crystal; symmetry; functional; result
V3B7O12NI; I-4c2; r²SCAN+U; "cell volume 902.4 Å³; number of atoms in the cell 96"
monoclinic K2FeF5; C2/m; r²SCAN+U; cell volume (32 atoms) 476.2 Å³
BaSrPdAg; C2; vdW-DF; "cell volume 260.9 Å³; number of formula units Z 2"
stannite Cu2ZnGeTe4; -; PET-OMAD-S (machine-learned potential); "cell volume (16 atoms) 428.5 Å³; volume per atom 26.78 Å³"
CrOCl; Pmmn; r²SCAN+U+rVV10; cell volume (6 atoms) 94.86 Å³
MgHg3S4; P3m1; DFT (LDA); "cell volume 191.0 Å³; number of formula units Z 1"
triclinic Na2Li2B2O5; P1; DFT-PBE; cell volume (Z = 2) 231.9 Å³
tetragonal AgBiOS; P4/nmm; r²SCAN+D4; "cell volume 141.0 Å³; number of formula units Z 2; volume per atom 17.62 Å³"
Hf6Ni16Ge7; Fm-3m; DFT (r2SCAN); "cell volume 1520 Å³; number of atoms in the cell 116; volume per atom 13.10 Å³"
hexagonal Zr3Cu4Ga2; P-62m; hybrid DFT (HSE06); "cell volume 145.9 Å³; number of formula units Z 1"
orthorhombic In2Al2P3Sb; Pmm2; DFT-PBEsol; "cell volume 198.3 Å³; number of formula units Z 1"
monoclinic ZnSnO2; Pm; PBE+D3(BJ); cell volume (12 atoms) 198.2 Å³